Q: What does rev-vdW-DF2 give for HfPdAl2 (space group P4/mmm)?
A: The average volume per atom is 16.5 A^3/atom.

Task: estimate the r²SCAN+rVV10 result for C32H28N2S4 (space group P-1).
Answer: average volume per atom 10.1 A^3/atom